Calculated properties

We ran r²SCAN on B1 Mg2 [P-3m1] and found that its r²SCAN work of adhesion Wad with MgO(001) is 0.28 J m⁻².